Simulation summary

OsInGa2 (P21/c) by r2SCAN -> unit-cell volume 310.7 Å³, number of atoms in the cell 16
calcium gallium germanide (Ca₈GaGe₃) (Pm-3m, No. 221) by PBEsol -> unit-cell volume 365.4 Å³, number of formula units Z 1, volume per atom 30.45 Å³
ordered Mg₀.₈Zn₀.₂O (C2/m, No. 12) by r2SCANh -> unit-cell volume 186.0 Å³, number of atoms in the cell 20
sodium metasilicate (Cmc2₁, No. 36) by r2SCANh -> unit-cell volume 303.6 Å³, number of formula units Z 4, volume per atom 12.65 Å³